DFT results

Nb6AlP [Pm-3] was studied in DFT-PBEsol, where its unit cell volume (8 atoms) equals 130.3 Å³ and its volume per atom equals 16.29 Å³.
cubic YPdAs [F-43m, no. 216] was studied in hybrid DFT (HSE06), where its cell volume V (Z = 4) equals 253.8 Å³ and its volume per atom equals 21.15 Å³.
Within rSCAN, InGaAl2P4 [R3m] is found to have a unit cell volume (hexagonal axes) of 519.1 Å³ and a number of atoms in the cell of 24.
Within DFT (r2SCAN), trigonal In2Hf4N3 [P-3m1, no. 164] is found to have a volume of the unit cell of 137.7 Å³ and a number of formula units Z of 1.
monoclinic CsSe3S3 [C2/c, no. 15] was studied in r2SCAN+rVV10, where its unit-cell volume equals 1738 Å³ and its number of formula units Z equals 8.
orthorhombic Cd3ZnSTeSe2 [Amm2, no. 38] was studied in DFT (LDA), where its unit cell volume equals 416.2 Å³ and its number of formula units Z equals 2.
cubic Cr3CuC [Pm-3m, no. 221] was studied in MACE-MPA-0 (machine-learned potential), where its conventional cell volume (5 atoms) equals 56.13 Å³.
tetragonal Hf24ZrSi7O64 [P-42m, no. 111] was studied in DFT (r2SCAN), where its unit cell volume equals 1019 Å³ and its number of atoms in the cell equals 96.
alpha-AlF3 [R-3c] was studied in DFT (r2SCAN), where its unit-cell volume (hexagonal axes, 24 atoms) equals 257.8 Å³.
trigonal LuF3 [P-3m1, no. 164] was studied in SevenNet-0 (machine-learned potential), where its cell volume V equals 55.05 Å³ and its number of atoms in the cell equals 4.
monoclinic LuBiH2O2S2 [Pm, no. 6] was studied in MACE-MPA-0 (machine-learned potential), where its unit cell volume equals 131.2 Å³ and its number of atoms in the cell equals 8.
YInIr2O7 [Imma] was studied in hybrid DFT (HSE06), where its cell volume equals 505.1 Å³, its number of atoms in the cell equals 44 and its volume per atom equals 11.48 Å³.
Within MACE-MPA-0 (machine-learned potential), trigonal HfV5CN5 [P3m1, no. 156] is found to have a cell volume (12 atoms) of 115.3 Å³.
Within DFT-PBEsol, orthorhombic As2S2Se [Pnnm, no. 58] is found to have a unit cell volume (10 atoms) of 218.9 Å³.
Within r2SCAN+rVV10, trigonal Ce3SbSe2 [P-3m1, no. 164] is found to have a unit cell volume (6 atoms) of 175.3 Å³ and a volume per atom of 29.21 Å³.
Within DFT (r2SCAN), Li2Zn2S3 [P42/nmc] is found to have a volume of the conventional unit cell (Z = 2) of 248.2 Å³.
tetragonal Pb3MgSnS5 [I4mm, no. 107] was studied in PET-OMAD-S (machine-learned potential), where its conventional cell volume equals 480.5 Å³ and its number of atoms in the cell equals 20.
trigonal Ta2W3Mo4 [P-3m1, no. 164] was studied in PET-OMat-S (machine-learned potential), where its unit cell volume (9 atoms) equals 147.2 Å³.
Within DFT-PBEsol, orthorhombic NbHfB2 [Amm2, no. 38] is found to have a cell volume V (8 atoms) of 95.28 Å³.
orthorhombic RuIr [Pmmn, no. 59] was studied in DFT-PBE, where its unit cell volume equals 56.56 Å³ and its number of atoms in the cell equals 4.
Within MACE-MPA-0 (machine-learned potential), monoclinic Ca3Zn2P4 [C2/m, no. 12] is found to have a cell volume V (18 atoms) of 372.9 Å³ and a volume per atom of 20.72 Å³.
tetragonal TaNb2Mo13 [P4/mmm, no. 123] was studied in hybrid DFT (HSE06), where its volume of the conventional unit cell (Z = 1) equals 252.2 Å³.
Within DFT-PBE, trigonal Pb3SSeTe [P3m1, no. 156] is found to have a cell volume V of 184.1 Å³, a number of atoms in the cell of 6 and a volume per atom of 30.69 Å³.
orthorhombic ZrCuInAl [Pmmm, no. 47] was studied in DFT (LDA), where its unit cell volume equals 67.85 Å³ and its number of formula units Z equals 1.